First-principles data

NaTlFe2I8 in C2/m
functional: r2SCAN+U+rVV10
occupied I 5p band centre relative to the VBM: -1.48 eV

La2Sn3 in P-1
functional: r²SCAN
volume: 30.2 A^3/atom